formula  symmetry  functional  result
Ta<sub>2</sub>Nb<sub>3</sub>VN<sub>3</sub>  Cm  PBEsol  volume of the conventional unit cell 228.6 Å³; number of atoms in the cell 18
TaWNb  Amm2  r2SCAN  unit-cell volume (12 atoms) 206.4 Å³
CoAl<sub>2</sub>  I4/mmm  PBEsol  cell volume V (12 atoms) 176.9 Å³
Ca3MgCdAl  I4/mmm  mBEEF  conventional cell volume 687.1 Å³; number of atoms in the cell 24
NbRh<sub>4</sub>In<sub>3</sub>  I4/mmm  r2SCAN  volume of the conventional unit cell 261.4 Å³; number of formula units Z 2
Ni<sub>3</sub>Al<sub>2</sub>ZnGa  C2/m  MACE-MPA-0 (machine-learned potential)  volume of the conventional unit cell (Z = 2) 189.1 Å³
NaLi<sub>7</sub>O<sub>8</sub>  Imm2  PBEsol  unit cell volume 327.4 Å³; number of formula units Z 2
CaY<sub>2</sub>Al<sub>2</sub>  P4/mbm  r2SCAN  unit-cell volume (Z = 2) 271.3 Å³
KSc(SO<sub>4</sub>)<sub>2</sub>  C2/m  r2SCAN+rVV10  unit-cell volume (Z = 2) 343.2 Å³
Cs3ZrNbAs4  P212121  r2SCAN  volume of the unit cell 1432 Å³; number of formula units Z 4; volume per atom 39.78 Å³
CsTaO<sub>2</sub>(OH)<sub>2</sub>  Ama2  r2SCAN  volume of the conventional unit cell 392.3 Å³; number of formula units Z 4; volume per atom 12.26 Å³
Pd<sub>2</sub>CuHg  P4/mmm  r2SCAN  volume of the unit cell 61.24 Å³; number of atoms in the cell 4